Simulation summary

PBEsol+DMFT run on Cu₂MnRb₂Te₄ (001) (C2/m), d_slab = 9.6 Å finished: largest paramagnetic-state d-shell local moment at long times = 3.772 μ_B, instantaneous d-shell moment (maximum over sites) = 3.890 μ_B
PBEsol+DMFT run on Co2AgSb4 (R-3m) finished: largest paramagnetic-state d-shell local moment at long times = 0.121 μ_B, instantaneous d-shell moment (maximum over sites) = 1.349 μ_B, quasiparticle mass enhancement factor m*/mb = 1.209
PBEsol+DMFT run on Pd₃Ni₃Co₂ (P2/m), -2% axial strain in the [010] direction finished: largest paramagnetic-state d-shell local moment at long times = 1.524 μ_B, instantaneous d-shell moment (maximum over sites) = 1.871 μ_B, quasiparticle mass enhancement factor m*/mb = 3.339
PBEsol+DMFT run on MoIr2Ga (P4/mmm) finished: largest paramagnetic-state d-shell local moment at long times = 0.103 μ_B, instantaneous d-shell moment (maximum over sites) = 1.760 μ_B, quasiparticle mass enhancement factor m*/mb = 1.071
PBEsol+DMFT run on Ni₂Pd₉S (P4/mmm) finished: largest paramagnetic-state d-shell local moment at long times = 0.740 μ_B, instantaneous d-shell moment (maximum over sites) = 1.046 μ_B
PBEsol+DMFT run on Ti2Ta2N3 (I4/mmm) finished: largest paramagnetic-state d-shell local moment at long times = 0.074 μ_B, instantaneous d-shell moment (maximum over sites) = 1.466 μ_B, quasiparticle mass enhancement factor m*/mb = 1.099
PBEsol+DMFT run on TiZrSi₄ (Amm2), 1/1 superlattice finished: largest paramagnetic-state d-shell local moment at long times = 0.089 μ_B, instantaneous d-shell moment (maximum over sites) = 1.627 μ_B, quasiparticle mass enhancement factor m*/mb = 1.064
PBEsol+DMFT run on RhNbSb (F4̄3m) finished: largest paramagnetic-state d-shell local moment at long times = 0.376 μ_B, instantaneous d-shell moment (maximum over sites) = 1.791 μ_B, quasiparticle mass enhancement factor m*/mb = 1.188
PBEsol+DMFT run on NiTa₂As (P2₁/m), +2% (100) biaxial strain finished: largest paramagnetic-state d-shell local moment at long times = 0.062 μ_B, instantaneous d-shell moment (maximum over sites) = 1.037 μ_B, quasiparticle mass enhancement factor m*/mb = 1.096
PBEsol+DMFT run on orthorhombic CuGeO₃ (remark: not the ground state) finished: largest paramagnetic-state d-shell local moment at long times = 0.889 μ_B, instantaneous d-shell moment (maximum over sites) = 0.954 μ_B
PBEsol+DMFT run on TaNb5Al7 (R3m) finished: largest paramagnetic-state d-shell local moment at long times = 0.136 μ_B, instantaneous d-shell moment (maximum over sites) = 1.753 μ_B, quasiparticle mass enhancement factor m*/mb = 1.094
PBEsol+DMFT run on NbHfSe₂Te₂ (C2/m) finished: largest paramagnetic-state d-shell local moment at long times = 0.259 μ_B, instantaneous d-shell moment (maximum over sites) = 1.758 μ_B, quasiparticle mass enhancement factor m*/mb = 1.129
PBEsol+DMFT run on NiTe₂ (Pnnm) finished: largest paramagnetic-state d-shell local moment at long times = 0.118 μ_B, instantaneous d-shell moment (maximum over sites) = 1.010 μ_B, quasiparticle mass enhancement factor m*/mb = 1.252
PBEsol+DMFT run on Zn₂NiO₄ (Imma), -2.25% (010) biaxial strain finished: largest paramagnetic-state d-shell local moment at long times = 0.304 μ_B, instantaneous d-shell moment (maximum over sites) = 1.234 μ_B, quasiparticle mass enhancement factor m*/mb = 1.255
PBEsol+DMFT run on Co₅Fe₂ (R3̄m), with the lattice vectors of Ru₂Co₅ finished: largest paramagnetic-state d-shell local moment at long times = 1.957 μ_B, instantaneous d-shell moment (maximum over sites) = 2.492 μ_B, quasiparticle mass enhancement factor m*/mb = 3.286
PBEsol+DMFT run on Au₇Co (I4/mmm), with the lattice vectors of CoPd₇ finished: largest paramagnetic-state d-shell local moment at long times = 1.385 μ_B, instantaneous d-shell moment (maximum over sites) = 1.738 μ_B, quasiparticle mass enhancement factor m*/mb = 4.325